We ran DFT-r2SCAN on Pd$_{2}$PtCu intermetallic [No. 123] and found that its center of gravity of the occupied Cu d-projected DOS is -2.16 eV.